CoPdP (P4/nmm) was studied in PBEsol+DMFT, where its Sommerfeld coefficient γ equals 1.758 mJ/(mol K²).
Within DFT (r2SCAN), RhPdAl2 (P4/mmm) is found to have an energy above the ground-state hull of 55 meV atom⁻¹, a cohesive energy of 5.17 eV atom⁻¹, an electronic density of states at the Fermi level N(EF) of 0.41 per eV per atom, a bare linear specific-heat coefficient γb of 3.88 mJ/(mol K²) and a density ρ of 7.97 g cm⁻³.
ScHfTaO6 (P42nm) was studied in DFT (r2SCAN), where its phonon contribution to the entropy (T = 50 K) equals 10.8 J/(mol K), its phonon contribution to the entropy (T = 100 K) equals 40.5 J/(mol K), its phonon contribution to the entropy (T = 200 K) equals 108.9 J/(mol K), its phonon contribution to the entropy (T = 298 K) equals 170.1 J/(mol K), its phonon contribution to the entropy (T = 600 K) equals 304.2 J/(mol K) and its phonon contribution to the entropy (T = 1000 K) equals 413.1 J/(mol K).
Within PBEsol+DMFT, the (0001) Al₄Pt₂Ru surface (#166) (film 13.7 angstroms in thickness) is found to have a Sommerfeld coefficient γ of 6.692 mJ/(mol K²).
AsCuOPd (#129) (+1.5% (001) biaxial strain) was studied in PBEsol+DMFT, where its Sommerfeld coefficient γ equals 9.708 mJ/(mol K²).
Pd2AuGaO5 (P21/m) was studied in PET-MAD, harmonic, at constant volume, on a structure that the potential relaxed and DFT didn't, where its lattice specific heat Cv at 298 K (harmonic phonons, ML potential) equals 170.1 J/(mol K).
Co₅Ge₄NiPd₂ (#42) was studied in PBEsol+DMFT, where its Sommerfeld coefficient γ equals 72.34 mJ/(mol K²).
Within DFT (r2SCAN), CNbSnTi (#186) is found to have an energy above the ground-state hull of 0.0 meV atom⁻¹, a cohesive energy of 6.14 eV atom⁻¹, an electronic density of states at the Fermi level N(EF) of 0.60 per eV per atom, a bare linear specific-heat coefficient γb of 5.64 mJ/(mol K²), a density ρ of 7.38 g cm⁻³ and a spin-orbit-corrected formation energy per atom of -0.646 eV atom⁻¹.
nickelphosphide (trinickel phosphide) (Ni3P) was studied in DFT (r2SCAN), where its phonon contribution to the entropy (T = 50 K) equals 6.0 J/(mol K), its phonon contribution to the entropy (T = 100 K) equals 27.6 J/(mol K), its phonon contribution to the entropy (T = 200 K) equals 72.4 J/(mol K), its phonon contribution to the entropy (T = 298 K) equals 106.4 J/(mol K), its phonon contribution to the entropy (T = 600 K) equals 172.0 J/(mol K) and its phonon contribution to the entropy (T = 1000 K) equals 222.0 J/(mol K). Experiment gives it a standard entropy of 106.3 J/(mol K) (298 K).
Within r2SCAN+U, La₂O₆ScTi (#14) is found to have a phonon contribution to the entropy (T = 50 K) of 15 J/(mol K), a phonon contribution to the entropy (T = 100 K) of 54 J/(mol K), a phonon contribution to the entropy (T = 200 K) of 142 J/(mol K), a phonon contribution to the entropy (T = 298 K) of 216 J/(mol K), a phonon contribution to the entropy (T = 600 K) of 372 J/(mol K) and a phonon contribution to the entropy (T = 1000 K) of 495 J/(mol K).
Within r2SCAN+rVV10, amorphous Si84B16 oxynitride with 83% N (remark: a learned potential made the glass) is found to have a vibrational entropy S_vib at 300 K of 1.194 k_B per atom and a zero-point vibrational energy (ZPVE) of 115 meV atom⁻¹.
Al₃AuCa₃ (#12) was studied in DFT (r2SCAN), where its energy above the ground-state hull equals 62 meV atom⁻¹, its cohesive energy equals 3.36 eV atom⁻¹, its electronic density of states at the Fermi level N(EF) equals 0.64 per eV per atom, its bare linear specific-heat coefficient γb equals 10.50 mJ/(mol K²), its density ρ equals 3.71 g cm⁻³ and its spin-orbit-corrected formation energy per atom equals -0.450 eV atom⁻¹.
B₂C₃Th₂ (#58) was studied in DFT (r2SCAN), where its phonon contribution to the entropy (T = 50 K) equals 11.9 J/(mol K), its phonon contribution to the entropy (T = 100 K) equals 38.5 J/(mol K), its phonon contribution to the entropy (T = 200 K) equals 89.6 J/(mol K), its phonon contribution to the entropy (T = 298 K) equals 133.7 J/(mol K), its phonon contribution to the entropy (T = 600 K) equals 231.0 J/(mol K) and its phonon contribution to the entropy (T = 1000 K) equals 313.6 J/(mol K).
Within PET-OMAD-S (machine-learned potential), AgGa₂LiTe₄ (#82) is found to have an average linear thermal expansion coefficient at 300 K of 11.23 10⁻⁶/K, a mode-averaged Grüneisen parameter at T = 300 K of 0.914, a Cp(300 K) of 191.04 J/(mol K) and a S(298.15 K) of 330.24 J/(mol K).
Fe₄Ni₁₅Ru (#123) was studied in DFT (r2SCAN), where its energy above the ground-state hull equals 22 meV atom⁻¹, its cohesive energy equals 4.82 eV atom⁻¹, its electronic density of states at the Fermi level N(EF) equals 0.68 per eV per atom, its bare linear specific-heat coefficient γb equals 31.8 mJ/(mol K²) and its density ρ equals 9.09 g cm⁻³.
Within DFT (r2SCAN), Pd5Ag4 (I4/mmm) is found to have an energy above the ground-state hull of 13 meV atom⁻¹, a cohesive energy of 3.61 eV atom⁻¹, an electronic density of states at the Fermi level N(EF) of 0.51 per eV per atom, a bare linear specific-heat coefficient γb of 10.89 mJ/(mol K²) and a density ρ of 11.19 g cm⁻³.
B₂OsSc (#62) was studied in DFT (r2SCAN), where its energy above the ground-state hull equals 0.0 meV atom⁻¹, its cohesive energy equals 6.87 eV atom⁻¹, its electronic density of states at the Fermi level N(EF) equals 0.32 per eV per atom, its bare linear specific-heat coefficient γb equals 2.96 mJ/(mol K²), its density ρ equals 9.47 g cm⁻³ and its spin-orbit-corrected formation energy per atom equals -0.734 eV atom⁻¹.
BaIn₆Sr₅ (#65) was studied in DFT (r2SCAN), where its energy above the ground-state hull equals 31 meV atom⁻¹, its cohesive energy equals 2.65 eV atom⁻¹, its electronic density of states at the Fermi level N(EF) equals 0.50 per eV per atom, its bare linear specific-heat coefficient γb equals 14.2 mJ/(mol K²) and its density ρ equals 5.11 g cm⁻³.
Within r2SCAN+rVV10, GeLa₄PTe₂ (#10) is found to have an energy above the ground-state hull of 0.0 meV atom⁻¹, a cohesive energy of 5.40 eV atom⁻¹, an electronic density of states at the Fermi level N(EF) of 0.31 per eV per atom, a bare linear specific-heat coefficient γb of 5.92 mJ/(mol K²), a density ρ of 6.03 g cm⁻³ and a spin-orbit-corrected formation energy per atom of -1.711 eV atom⁻¹.
Within DFT (r2SCAN), BiO₄Y (#15) is found to have a phonon contribution to the entropy (T = 50 K) of 9.0 J/(mol K), a phonon contribution to the entropy (T = 100 K) of 33.0 J/(mol K), a phonon contribution to the entropy (T = 200 K) of 84.6 J/(mol K), a phonon contribution to the entropy (T = 298 K) of 127.8 J/(mol K), a phonon contribution to the entropy (T = 600 K) of 219.6 J/(mol K) and a phonon contribution to the entropy (T = 1000 K) of 292.8 J/(mol K).
Within r2SCAN+rVV10, La4BiPS2 (P2/m) is found to have an energy above the ground-state hull of 76 meV atom⁻¹, a cohesive energy of 5.62 eV atom⁻¹, an electronic density of states at the Fermi level N(EF) of 0.41 per eV per atom, a bare linear specific-heat coefficient γb of 7.84 mJ/(mol K²), a density ρ of 6.25 g cm⁻³ and a spin-orbit-corrected formation energy per atom of -1.971 eV atom⁻¹.
Within DFT (r2SCAN), D022-ordered CrNi₃ is found to have an energy above the ground-state hull of 20 meV atom⁻¹, a cohesive energy of 4.34 eV atom⁻¹, an electronic density of states at the Fermi level N(EF) of 1.00 per eV per atom, a bare linear specific-heat coefficient γb of 9.44 mJ/(mol K²) and a density ρ of 8.67 g cm⁻³.
Within DFT (r2SCAN), In₅NiRh₄ (#123) is found to have an energy above the ground-state hull of 26 meV atom⁻¹, a cohesive energy of 4.27 eV atom⁻¹, an electronic density of states at the Fermi level N(EF) of 0.38 per eV per atom, a bare linear specific-heat coefficient γb of 9.0 mJ/(mol K²) and a density ρ of 10.71 g cm⁻³.
Sc12RuAl3 (P4/mmm) was studied in DFT (r2SCAN), where its energy above the ground-state hull equals 98 meV atom⁻¹, its cohesive energy equals 4.31 eV atom⁻¹, its electronic density of states at the Fermi level N(EF) equals 0.77 per eV per atom, its bare linear specific-heat coefficient γb equals 29.0 mJ/(mol K²) and its density ρ equals 3.50 g cm⁻³.
black phosphorus (P) was studied in r2SCAN+rVV10, where its phonon contribution to the entropy (T = 50 K) equals 1.8 J/(mol K), its phonon contribution to the entropy (T = 100 K) equals 6.0 J/(mol K), its phonon contribution to the entropy (T = 200 K) equals 15.1 J/(mol K), its phonon contribution to the entropy (T = 298 K) equals 22.6 J/(mol K), its phonon contribution to the entropy (T = 600 K) equals 38.4 J/(mol K) and its phonon contribution to the entropy (T = 1000 K) equals 50.7 J/(mol K). When P (Cmce) is measured, the standard entropy is 22.8 J/(mol K) (black, 298 K).
Within DFT (r2SCAN), CaGa₂IrNi (#119) is found to have an energy above the ground-state hull of 26 meV atom⁻¹, a cohesive energy of 4.47 eV atom⁻¹, an electronic density of states at the Fermi level N(EF) of 0.42 per eV per atom, a bare linear specific-heat coefficient γb of 4.95 mJ/(mol K²), a density ρ of 8.26 g cm⁻³ and a spin-orbit-corrected formation energy per atom of -0.558 eV atom⁻¹.
Within DFT (r2SCAN), CCr₂V (#63) is found to have an energy above the ground-state hull of 199 meV atom⁻¹, a cohesive energy of 4.92 eV atom⁻¹, an electronic density of states at the Fermi level N(EF) of 0.72 per eV per atom, a bare linear specific-heat coefficient γb of 6.76 mJ/(mol K²) and a density ρ of 7.03 g cm⁻³.
KRhS₃U (#63) was studied in DFT (r2SCAN), where its energy above the ground-state hull equals 47 meV atom⁻¹, its cohesive energy equals 4.83 eV atom⁻¹, its electronic density of states at the Fermi level N(EF) equals 0.34 per eV per atom, its bare linear specific-heat coefficient γb equals 4.74 mJ/(mol K²), its density ρ equals 5.75 g cm⁻³ and its spin-orbit-corrected formation energy per atom equals -1.406 eV atom⁻¹.
Within r2SCAN+rVV10, Mn₃PS₈ (#166) is found to have a CV at 50 K of 31 J/(mol K), a CV at 100 K of 112 J/(mol K), a CV at 200 K of 221 J/(mol K), a CV at 298 K of 259 J/(mol K), a CV at 600 K of 289 J/(mol K) and a CV at 1000 K of 295 J/(mol K).
Within DFT (r2SCAN), AgF₄Sc (#14) is found to have a CV at 50 K of 40.2 J/(mol K), a CV at 100 K of 75.6 J/(mol K), a CV at 200 K of 114.0 J/(mol K), a CV at 298 K of 130.2 J/(mol K), a CV at 600 K of 144.0 J/(mol K) and a CV at 1000 K of 147.6 J/(mol K).
EuIn₂Sn (#123) was studied in DFT (r2SCAN), where its energy above the ground-state hull equals 0.0 meV atom⁻¹, its cohesive energy equals 3.06 eV atom⁻¹, its electronic density of states at the Fermi level N(EF) equals 0.58 per eV per atom, its bare linear specific-heat coefficient γb equals 5.44 mJ/(mol K²), its density ρ equals 7.89 g cm⁻³ and its spin-orbit-corrected formation energy per atom equals -0.510 eV atom⁻¹.
Ir₂NZr₆ (#14) was studied in DFT (r2SCAN), where its energy above the ground-state hull equals 70 meV atom⁻¹, its cohesive energy equals 6.81 eV atom⁻¹, its electronic density of states at the Fermi level N(EF) equals 0.73 per eV per atom, its bare linear specific-heat coefficient γb equals 15.39 mJ/(mol K²), its density ρ equals 8.97 g cm⁻³ and its spin-orbit-corrected formation energy per atom equals -0.902 eV atom⁻¹.